DFT results

When a sheet of GaGeTe is calculated with HSE06+D3(BJ), the calculated VBM–CBM gap is 1.4 eV.
When SrSb2SeF (space group P21/m, #11) is calculated with r²SCAN+rVV10, the net magnetic moment μ is 0.0 μB/atom.
We ran r2SCAN meta-GGA on (H3O)HSO4 (space group P-1, #2) and found that its crystallographic density Dx is 1.96 g/cm3, its decomposition energy (negative if stable) is 10 meV atom⁻¹ and its energy of cohesion is 3.82 eV/atom.
We ran PBEsol with the coupling to phonons on Mo2CuBe3 (space group R-3m, #166) and found that its linear specific heat coefficient is 8.87 mJ/(mol K²).